r2SCAN+rVV10 shifted to the HSE06 gap gives C12H12N4O7 in P2_1, No. 4 a refractive index at 589 nm in a direction 14° from the a axis of 1.70, a principal refractive index at 589 nm (axis inclined 17° to c) of 2.06 and a real part of the refractive index for E ∥ b at 589 nm of 2.09.